crystal; space group; method; result
tetragonal Mn₃Pd₄Al intermetallic; #139; r2SCAN; "unsigned quadrupole coupling constant (QCC) of Al 1.24 MHz; maximum aluminum nuclear quadrupole resonance (NQR) frequency 0.372 MHz"
hexagonal ordered Sr₀.₅Ca₀.₅Pd₂In; #187; r2SCAN; "unsigned quadrupole coupling constant (QCC) of Ca 2.45 MHz; maximum calcium nuclear quadrupole resonance (NQR) frequency 0.525 MHz; principal EFG component Vzz at the In site 18.9 ×10²¹ V/m²; electric field gradient asymmetry η at the indium nucleus 0.00; unsigned quadrupole coupling constant (QCC) of In 352 MHz; maximum indium nuclear quadrupole resonance (NQR) frequency 58.7 MHz"
BaHo2CuO5; Pnma; r2SCAN+U; "unsigned quadrupole coupling constant (QCC) of Cu 72.1 MHz; maximum copper nuclear quadrupole resonance (NQR) frequency 36.0 MHz"
hexagonal zirconium titanium arsenide Zr₆TiAs₂; #189; r2SCAN; "unsigned quadrupole coupling constant (QCC) of As 15.4 MHz; maximum arsenic nuclear quadrupole resonance (NQR) frequency 7.69 MHz"
orthorhombic CoNi₂Pd₃ intermetallic; #59; r2SCAN; "unsigned quadrupole coupling constant (QCC) of Ni 6.40 MHz; maximum nickel nuclear quadrupole resonance (NQR) frequency 3.22 MHz"
orthorhombic titanium vanadium boride TiV₂B; #63; r2SCAN; "unsigned quadrupole coupling constant (QCC) of V 2.58 MHz; maximum vanadium nuclear quadrupole resonance (NQR) frequency 0.498 MHz; principal EFG component Vzz at the B site 0.29 ×10²¹ V/m²; electric field gradient asymmetry η at the boron nucleus 0.59; unsigned quadrupole coupling constant (QCC) of B 0.289 MHz; maximum boron nuclear quadrupole resonance (NQR) frequency 0.153 MHz"
tetragonal HfMn₂Al₅ intermetallic; #139; r2SCAN; "unsigned quadrupole coupling constant (QCC) of Mn 25.0 MHz; maximum manganese nuclear quadrupole resonance (NQR) frequency 7.51 MHz"
tetragonal Pt₂CuIn intermetallic; #123; r2SCAN; "unsigned quadrupole coupling constant (QCC) of In 66.8 MHz; maximum indium nuclear quadrupole resonance (NQR) frequency 11.1 MHz"
rhombohedral K₃Na₃GeI₈; #166; r2SCAN+rVV10; "unsigned quadrupole coupling constant (QCC) of Na 0.365 MHz; maximum sodium nuclear quadrupole resonance (NQR) frequency 0.189 MHz; principal EFG component Vzz at the Ge site 0.181 ×10²¹ V/m²; electric field gradient asymmetry η at the germanium nucleus 0.00; unsigned quadrupole coupling constant (QCC) of Ge 0.857 MHz; maximum germanium nuclear quadrupole resonance (NQR) frequency 0.143 MHz"
tetragonal ordered Zr₀.₅Ti₀.₅Bi₂; #97; r2SCAN+rVV10; "unsigned quadrupole coupling constant (QCC) of Ti 18.2 MHz; maximum titanium nuclear quadrupole resonance (NQR) frequency 3.89 MHz; principal EFG component Vzz at the Bi site -50.1 ×10²¹ V/m²; electric field gradient asymmetry η at the bismuth nucleus 0.41; unsigned quadrupole coupling constant (QCC) of Bi 511 MHz; maximum bismuth nuclear quadrupole resonance (NQR) frequency 84.1 MHz"
trigonal RbAl(SeO₄)₂; #164; r2SCAN; "unsigned quadrupole coupling constant (QCC) of Al 0.987 MHz; maximum aluminum nuclear quadrupole resonance (NQR) frequency 0.296 MHz; principal EFG component Vzz at the Se site -9.16 ×10²¹ V/m²; electric field gradient asymmetry η at the selenium nucleus 0.00"
hexagonal Ba₂Sr₃Zn₇ intermetallic; #189; r2SCAN; "unsigned quadrupole coupling constant (QCC) of Sr 29.7 MHz; maximum strontium nuclear quadrupole resonance (NQR) frequency 4.79 MHz"
CsRb2CdBr5; I4/mcm; r2SCAN+rVV10; "unsigned quadrupole coupling constant (QCC) of Rb 11.9 MHz; maximum rubidium nuclear quadrupole resonance (NQR) frequency 5.98 MHz; principal EFG component Vzz at the Cd site -3.33 ×10²¹ V/m²; electric field gradient asymmetry η at the cadmium nucleus 0.00"
tetragonal Ba₄PdAu intermetallic; #123; r2SCAN; "unsigned quadrupole coupling constant (QCC) of Pd 13.8 MHz; maximum palladium nuclear quadrupole resonance (NQR) frequency 4.13 MHz"
Ca2Zn3Ga4Al; P-4m2; r2SCAN; "unsigned quadrupole coupling constant (QCC) of Al 4.67 MHz; maximum aluminum nuclear quadrupole resonance (NQR) frequency 1.40 MHz"
trigonal potassium magnesium uranium bromide KMgUBr₆; #163; r2SCAN+U; "unsigned quadrupole coupling constant (QCC) of Mg 0.592 MHz; maximum magnesium nuclear quadrupole resonance (NQR) frequency 0.178 MHz; principal EFG component Vzz at the Br site -10.2 ×10²¹ V/m²; electric field gradient asymmetry η at the bromine nucleus 0.44; unsigned quadrupole coupling constant (QCC) of Br 76.4 MHz; maximum bromine nuclear quadrupole resonance (NQR) frequency 39.4 MHz"